First-principles data

Task: estimate the PET-MAD-S 1.6 (machine-learned potential) result for Mg2In4AlZnSn4 (I222).
Answer: unit cell volume (24 atoms) 590.9 Å³

Q: What does DFT (r2SCAN) give for NaLaVO4 (P4/nmm) (remark: not the ground state)?
A: The unit cell volume (Z = 2) is 179.4 Å³.

Task: estimate the DFT-PBE result for N3NbZr2 (P-3m1).
Answer: unit cell volume 69.93 Å³, number of formula units Z 1 and volume per atom 11.66 Å³

Task: estimate the DFT-PBE result for half-Heusler IrSnTa.
Answer: unit cell volume (Z = 4) 241.9 Å³

Q: What does DFT (r2SCAN) give for Sc3TaNb2C6 (C2/m)?
A: The unit cell volume is 282.0 Å³ and the number of formula units Z is 2.

Q: What does hybrid DFT (HSE06) give for ordered Cs1.5Rb0.5AgP (Pm)?
A: The unit cell volume (8 atoms) is 278.3 Å³ and the volume per atom is 34.78 Å³.

Task: estimate the PET-OMAD-S (machine-learned potential) result for Al4S4SeTe (Imm2).
Answer: unit cell volume 490.4 Å³ and number of formula units Z 2

Q: What does SevenNet-l3i5 (machine-learned potential) give for Al2BaGa2O7 (R32)?
A: The unit cell volume (hexagonal axes, 36 atoms) is 678.4 Å³ and the volume per atom is 18.85 Å³.

Q: What does r2SCAN+SOC give for CuMg2Sc (P4mm)?
A: The unit cell volume is 78.33 Å³ and the number of formula units Z is 1.

Task: estimate the DFT (r2SCAN) result for Ce2Si2O7 (P21/c).
Answer: unit cell volume (44 atoms) 620.4 Å³

Q: What does DFT (r2SCAN) give for AlFe5Ga2 (I4/mmm)?
A: The unit cell volume is 201.3 Å³, the number of formula units Z is 2 and the volume per atom is 12.58 Å³.

Q: What does TM give for Cr3Nb (Immm)?
A: The unit cell volume (Z = 2) is 103.2 Å³.

Task: estimate the PET-OMAD-S (machine-learned potential) result for BaHg (Pm-3m).
Answer: unit cell volume 68.70 Å³ and number of formula units Z 1

Q: What does PET-OMAD-S (machine-learned potential) give for CaCu2In (Fm-3m)?
A: The unit cell volume (Z = 4) is 284.3 Å³ and the volume per atom is 17.77 Å³.

Q: What does r2SCAN+rVV10 give for BGa2N4Y (P3m1)?
A: The unit cell volume (8 atoms) is 86.07 Å³ and the volume per atom is 10.76 Å³.

Q: What does r2SCAN+rVV10 give for Pb2SSc2Te4 (R3m)?
A: The unit cell volume (hexagonal axes) is 834.9 Å³ and the number of formula units Z is 3.